Computed values

1. wurtzite HgS: Stillinger-Weber (force field) cell volume 100.5 Å³, number of atoms in the cell 4
2. CuZn2Ge (Pmm2): DFT-LDA cell volume 56.34 Å³, number of atoms in the cell 4, volume per atom 14.08 Å³
3. Ba3NBi (P63/mmc): DFT (PBE) cell volume (Z = 2) 355.1 Å³
4. SrNi2In2 (I4/mmm): BLYP cell volume 222.8 Å³, number of atoms in the cell 10
5. Cd2V2O7 (C2/m): MACE-MPA-0 (machine-learned potential) cell volume 329.1 Å³, number of formula units Z 2, volume per atom 14.96 Å³
6. Al$_2$AsP (R-3m): DFT-LDA cell volume (hexagonal axes, 12 atoms) 200.5 Å³, volume per atom 16.71 Å³
7. Y$_2$AlGaN$_4$ (R3m): DFT (PBEsol) cell volume (hexagonal axes) 278.1 Å³, number of atoms in the cell 24
8. Nb3MoCN3 (Pmm2): DFT (r2SCAN) cell volume (Z = 1) 86.06 Å³
9. C4H10Cl2FeN2 (C2/c): r2SCAN+rVV10 cell volume 761.5 Å³, number of atoms in the cell 76
10. Ra$_3$PbO$_5$ (P4/ncc): DFT (r2SCAN) cell volume (36 atoms) 760.7 Å³, volume per atom 21.13 Å³
11. CaZn$_2$Sb$_2$ (P-3m1): vdW-DF-cx cell volume (5 atoms) 124.7 Å³
12. MnCo2In3 (Cmmm): hybrid DFT (HSE06) (remark: doubtful: the cell isn't fully relaxed) cell volume 233.8 Å³, number of formula units Z 2, volume per atom 19.49 Å³
13. SrLa$_5$ZnW$_2$O$_{13}$Cl$_5$ (P-1): r2SCAN+rVV10 cell volume 833.2 Å³, number of formula units Z 2
14. IrRhPt$_{10}$ (C2/m): PET-MAD-S 1.6 (machine-learned potential) cell volume 363.6 Å³, number of atoms in the cell 24
15. α-Sc: PET-OMat-S (machine-learned potential) cell volume 49.34 Å³, number of atoms in the cell 2, volume per atom 24.67 Å³
16. CaGaBSnO$_6$ (R3): DFT (r2SCAN) cell volume (hexagonal axes, Z = 3) 360.7 Å³
17. UPtIn (P-62m): DFT (PBEsol) cell volume (Z = 3) 188.4 Å³
18. Sc$_4$RhPt$_2$Pd (R-3m): DFT (PBEsol) cell volume (hexagonal axes) 409.7 Å³, number of formula units Z 3
19. LaCrO₄ (#141): r2SCAN+U cell volume 359.8 Å³, number of formula units Z 4
20. ScIr$_3$B$_4$ (P6$_3$/m): DFT (r2SCAN) cell volume (Z = 2) 172.0 Å³
21. Ho$_2$Co$_6$As$_5$ (I4/mmm): DFT (PBE) cell volume 392.9 Å³, number of formula units Z 2
22. Hf$_9$PdZn$_3$Pb (P6$_3$/mmc): r2SCAN+rVV10 cell volume 568.7 Å³, number of formula units Z 2
23. rock-salt HfC (Fm-3m): DFT (r2SCAN) cell volume 99.93 Å³, number of formula units Z 4, volume per atom 12.49 Å³
24. Fe$_3$MgSn$_2$ (P6/mmm): hybrid DFT (HSE06) (remark: doubtful) cell volume (Z = 1) 114.4 Å³
25. MgZnTe$_2$ (P3m1): DFT (PBE) cell volume (8 atoms) 255.9 Å³
26. SnSiN$_2$ (Ima2): PET-OMat-S (machine-learned potential) cell volume 207.6 Å³, number of atoms in the cell 16
27. Pd$_3$PtZnCd (I4/mmm): hybrid DFT (HSE06) cell volume 369.5 Å³, number of formula units Z 4, volume per atom 15.40 Å³
28. AgCrGeO4 (P6222): PBE+U cell volume 318.2 Å³, number of atoms in the cell 21
29. KInO$_2$ (R-3m): DFT (r2SCAN) cell volume (hexagonal axes, Z = 3) 173.6 Å³
30. Ga$_4$BAs$_5$ (I-4m2): DFT-LDA cell volume 405.0 Å³, number of atoms in the cell 20
31. Sn$_2$GePb$_2$ (Imm2): DFT-LDA cell volume 682.8 Å³, number of formula units Z 4, volume per atom 34.14 Å³
32. Hg (C2/m): MACE-MPA-0 (machine-learned potential) cell volume (6 atoms) 180.5 Å³